First-principles data

At the PBEsol+DMFT level, Al6IrCo5Ta4 in Fmm2 shows a coefficient of the T-linear term in the electronic heat capacity of 64.45 mJ/(mol K²).